Calculations on tetragonal Be₁₀Si₃O₁₆ (space group P4̄) with harmonic phonons in HSE06 (as a correction to r2SCAN's) yield a minimum Γ-point optical mode frequency with the HSE06 hybrid functional (imaginary modes negative) of 153 cm^-1, an ω_max(Γ) (HSE06, no LO-TO splitting) of 1127 cm^-1, a lowest phonon frequency at cell-doubling wavevectors (HSE06, negative if imaginary) of 79 cm^-1, a HSE06 most negative phonon frequency (0 if no imaginary modes) of 0 cm^-1, a HSE06 phonon cutoff frequency ω_max of 1141 cm^-1 and a HSE06 mean phonon frequency ⟨ω⟩ of 606 cm^-1.